First-principles data

When Ba₂CuMn₂F₁₄ [C2/c, monoclinic] is calculated with r2SCAN+U, the energy above the convex hull is 57 meV/atom and the crystal density is 4.38 g/cm3.
We ran r2SCAN+rVV10 on LaMnSe₃ [P2₁/c, monoclinic] and found that its energy above the convex hull is 105 meV/atom, its E_coh is 4.65 eV atom⁻¹ and its crystal density is 5.40 g/cm3.
We ran r2SCAN+rVV10 on Rb2BaPb2S4 [C2/m] and found that its energy above the convex hull is 45 meV/atom, its E_coh is 3.73 eV atom⁻¹, its crystal density is 4.85 g/cm3 and its ΔHf (incl. SOC) is -1.214 eV atom⁻¹.
When Fr₄ZnAs₂ [R3̄m, rhombohedral] is calculated with r2SCAN+rVV10, the energy above the convex hull is 0.0 meV/atom, the crystal density is 5.67 g/cm3 and the ΔHf (incl. SOC) is -0.543 eV atom⁻¹.
We ran r2SCAN+rVV10 on C₂₀H₁₂Ag₂O₄ [C2/c, monoclinic] and found that its energy above the convex hull is 230 meV/atom, its E_coh is 5.40 eV atom⁻¹ and its crystal density is 2.27 g/cm3.
When Ba4TiSn3Si12O36 [P312] is calculated with r2SCAN, the energy above the convex hull is 0.0 meV/atom, the E_coh is 6.20 eV atom⁻¹, the crystal density is 4.01 g/cm3 and the ΔHf (incl. SOC) is -2.966 eV atom⁻¹.
We ran r2SCAN on AmOS [Cmce] and found that its energy above the convex hull is 6 meV/atom, its E_coh is 5.13 eV atom⁻¹, its crystal density is 9.08 g/cm3 and its ΔHf (incl. SOC) is -2.485 eV atom⁻¹.
When KSm(SO₄)₂ [P1̄, triclinic] is calculated with r2SCAN (remark: 4f levels left out), the energy above the convex hull is 6 meV/atom and the crystal density is 3.88 g/cm3.
When C₅H₄ClIN₄O [P2₁/c, monoclinic] is calculated with r2SCAN+rVV10, the energy above the convex hull is 242 meV/atom, the E_coh is 4.70 eV atom⁻¹, the crystal density is 2.52 g/cm3 and the ΔHf (incl. SOC) is -0.160 eV atom⁻¹.
When iron dititanate [C2/c, monoclinic] is calculated with r2SCAN+U, the energy above the convex hull is 18 meV/atom and the crystal density is 4.45 g/cm3.
We ran r2SCAN on Cs4CdGe2O7 [P-1] and found that its energy above the convex hull is 43 meV/atom, its E_coh is 4.00 eV atom⁻¹ and its crystal density is 4.66 g/cm3.
We ran r2SCAN on CaCu₂O₂ [I4₁/amd, tetragonal] and found that its energy above the convex hull is 71 meV/atom, its E_coh is 4.65 eV atom⁻¹ and its crystal density is 5.07 g/cm3.
We ran r2SCAN on Pm₃MgAlS₇ [P6₃, hexagonal] (remark: 4f levels left out) and found that its energy above the convex hull is 0.0 meV/atom and its crystal density is 4.47 g/cm3.
When Cu2NiF8 [P21/c] is calculated with r2SCAN+U, the energy above the convex hull is 95 meV/atom and the crystal density is 4.36 g/cm3.
We ran r2SCAN on MgSbAsO₆ [P3̄1c, trigonal] and found that its energy above the convex hull is 51 meV/atom, its E_coh is 4.50 eV atom⁻¹, its crystal density is 5.42 g/cm3 and its ΔHf (incl. SOC) is -1.806 eV atom⁻¹.
We ran r2SCAN on BaSn₂IF₅ [Pmma, orthorhombic] and found that its energy above the convex hull is 0.0 meV/atom, its E_coh is 4.31 eV atom⁻¹, its crystal density is 5.36 g/cm3 and its ΔHf (incl. SOC) is -2.722 eV atom⁻¹.
When K3TaCl2F6 [P-3m1] is calculated with r2SCAN, the energy above the convex hull is 31 meV/atom, the E_coh is 4.59 eV atom⁻¹, the crystal density is 3.33 g/cm3 and the ΔHf (incl. SOC) is -3.055 eV atom⁻¹.
When CaHgF6 [R-3] is calculated with r2SCAN, the energy above the convex hull is 101 meV/atom, the E_coh is 3.14 eV atom⁻¹, the crystal density is 4.77 g/cm3 and the ΔHf (incl. SOC) is -2.173 eV atom⁻¹.
When C₁₂H₆O₄S₂ [P2₁/c, monoclinic] is calculated with r2SCAN+rVV10, the energy above the convex hull is 411 meV/atom, the E_coh is 5.25 eV atom⁻¹ and the crystal density is 1.82 g/cm3.
We ran r2SCAN+rVV10 on RbAuSe [Pmma] and found that its energy above the convex hull is 5 meV/atom, its E_coh is 3.26 eV atom⁻¹, its crystal density is 6.44 g/cm3 and its ΔHf (incl. SOC) is -0.799 eV atom⁻¹.
We ran r2SCAN on Na₃CePu₂S₆ [C2/m, monoclinic] and found that its energy above the convex hull is 0.0 meV/atom, its E_coh is 4.61 eV atom⁻¹, its crystal density is 5.08 g/cm3 and its ΔHf (incl. SOC) is -1.978 eV atom⁻¹.
We ran r2SCAN+rVV10 on C₂₀H₈Cl₂N₄O₄ [P2₁/c, monoclinic] and found that its energy above the convex hull is 281 meV/atom, its E_coh is 5.59 eV atom⁻¹ and its crystal density is 1.82 g/cm3.
When C₁₈H₃₀N₈NiO₁₀ [P1̄, triclinic] is calculated with r2SCAN+rVV10, the energy above the convex hull is 154 meV/atom, the E_coh is 4.62 eV atom⁻¹ and the crystal density is 1.67 g/cm3.
We ran r2SCAN+U on BaMo₃(BO₃)₄ [C2, monoclinic] and found that its energy above the convex hull is 66 meV/atom and its crystal density is 4.77 g/cm3.
When strontium indium sulfide [Cccm, orthorhombic] is calculated with r2SCAN+rVV10, the energy above the convex hull is 16 meV/atom, the E_coh is 4.07 eV atom⁻¹ and the crystal density is 4.12 g/cm3.
We ran r2SCAN+rVV10 on indium diiodide [Pnna, orthorhombic] and found that its energy above the convex hull is 5 meV/atom, its E_coh is 2.43 eV atom⁻¹, its crystal density is 4.83 g/cm3 and its ΔHf (incl. SOC) is -0.570 eV atom⁻¹. Measurements on InI2 (Pnna) find a density of 4.71 g/cm³ (298 K).
We ran r2SCAN on Ba₂NdRuO₆ [Fm3̄m, cubic] (remark: 4f levels left out) and found that its energy above the convex hull is 0.0 meV/atom, its crystal density is 6.62 g/cm3 and its net moment of the non-4f electrons is 0.00 μB per formula unit.
When RuBr4 [Cmmm] is calculated with r2SCAN+rVV10, the energy above the convex hull is 0.0 meV/atom, the E_coh is 2.88 eV atom⁻¹ and the crystal density is 5.11 g/cm3.
When Na2AgCdCl5 [Cmc21] is calculated with r2SCAN+rVV10, the energy above the convex hull is 42 meV/atom, the E_coh is 3.02 eV atom⁻¹ and the crystal density is 3.46 g/cm3.
When PbMgI₄ [C2/m, monoclinic] is calculated with r2SCAN+rVV10, the energy above the convex hull is 20 meV/atom, the E_coh is 2.75 eV atom⁻¹, the crystal density is 5.28 g/cm3 and the ΔHf (incl. SOC) is -0.904 eV atom⁻¹.
When Rb₂K₂IrO₄ [C2/m, monoclinic] is calculated with r2SCAN, the energy above the convex hull is 7 meV/atom, the E_coh is 3.77 eV atom⁻¹, the crystal density is 4.59 g/cm3 and the ΔHf (incl. SOC) is -1.367 eV atom⁻¹.
When RaNpO₃ [Imma, orthorhombic] is calculated with r2SCAN, the energy above the convex hull is 0.0 meV/atom, the E_coh is 6.24 eV atom⁻¹, the crystal density is 9.62 g/cm3 and the ΔHf (incl. SOC) is -3.345 eV atom⁻¹.